Calculated properties

Calculations on Pd8SnSi2 (space group C2/m) with DFT (r2SCAN) yield a unit cell volume (Z = 2) of 334.8 Å³.
Calculations on SrCdC4 (space group Fmmm) with DFT (r2SCAN) yield a unit-cell volume of 781.4 Å³, a number of formula units Z of 8 and a volume per atom of 16.28 Å³.
With DFT (r2SCAN), we obtain for AgHg2GaSe3S (space group Cm) a cell volume (Z = 2) of 420.5 Å³.
Calculations on La4C9 (space group I-43d, #220) with DFT (r2SCAN) yield a conventional cell volume of 821.1 Å³ and a number of atoms in the cell of 52.
Calculations on In2Ga3Sb5 (space group Imm2, #44) with DFT-PBEsol yield a volume of the unit cell of 617.3 Å³ and a number of formula units Z of 2.
With r2SCANh, we obtain for CaCd11Zn4S16 (space group I-42m, #121) a unit-cell volume (Z = 2) of 1540 Å³.
With rev-vdW-DF2, we obtain for Si9C7 (space group R3m, #160) a cell volume V (hexagonal axes, Z = 3) of 561.1 Å³.
Calculations on rock-salt LiBr (space group Fm-3m, #225) with PBE+D3(BJ) yield a unit cell volume (Z = 4) of 157.7 Å³.
Calculations on MnSiTe2 (space group Pmn21) with r2SCAN+rVV10 yield a volume of the conventional unit cell (Z = 2) of 220.0 Å³ and a volume per atom of 27.50 Å³.
Calculations on FrCuF3 (space group I4/mcm, #140) with DFT-PBEsol yield a unit cell volume of 343.8 Å³, a number of atoms in the cell of 20 and a volume per atom of 17.19 Å³.
With DFT (r2SCAN), we obtain for LaLu3Se4F4 (space group Imm2) a conventional cell volume (24 atoms) of 531.1 Å³.
With PBE+SOC, we obtain for L12 HfRh3 a unit cell volume of 61.06 Å³ and a number of formula units Z of 1.
With DFT (r2SCAN), we obtain for Ca6S5Te (space group C2/m) a volume of the unit cell (24 atoms) of 590.9 Å³.
Calculations on Al2IrO6 (space group P4_2/mnm, #136) with DFT (r2SCAN) yield a unit cell volume of 170.5 Å³ and a number of atoms in the cell of 18.
With PET-OMat-S (machine-learned potential), we obtain for Ti3PtZn2 (space group P-3m1, #164) a unit cell volume (Z = 1) of 94.43 Å³ and a volume per atom of 15.74 Å³.
With DFT-PBEsol, we obtain for CeLiGe (space group P6_3/mmc, #194) a unit cell volume of 122.1 Å³ and a number of atoms in the cell of 6.
With DFT-PBEsol, we obtain for Rb4CsH5 (space group R-3m, #166) a unit cell volume (hexagonal axes) of 807.1 Å³ and a number of formula units Z of 3.
With HSE06+D3, we obtain for Zn2Mo3O8 (space group P6_3mc, #186) a volume of the unit cell (26 atoms) of 278.2 Å³ and a volume per atom of 10.70 Å³.
Calculations on CoNiGe2 (space group Pmn21) with DFT-PBEsol yield a cell volume of 103.1 Å³, a number of atoms in the cell of 8 and a volume per atom of 12.89 Å³.
Calculations on Pt2ReGa (space group Fm-3m, #225) with WC yield a conventional cell volume of 242.2 Å³, a number of atoms in the cell of 16 and a volume per atom of 15.14 Å³.
Calculations on SnGeSi2O8 (space group Cmm2, #35) with SevenNet-l3i5+D3(BJ) (machine-learned potential) yield a unit cell volume of 223.6 Å³ and a number of formula units Z of 2.
Calculations on RbMn3TaO9 (space group P-6c2, #188) with PBE+U yield a unit cell volume (28 atoms) of 483.8 Å³.
Calculations on Cs2Sb2TeSe3 (space group P1, #1) with hybrid DFT (HSE06) yield a unit cell volume (8 atoms) of 353.6 Å³.
With DFT (r2SCAN), we obtain for ThCu2P2 (space group P-3m1, #164) a cell volume V of 90.30 Å³, a number of formula units Z of 1 and a volume per atom of 18.06 Å³.